r2SCAN run on Pr2Cr3Co14 (R-3m) finished: total magnetic moment without the 4f contribution = 23.41 μB per formula unit, magnetization excluding 4f moments = 1.06 T, spin polarization P at EF (%, excl. 4f moments) = -43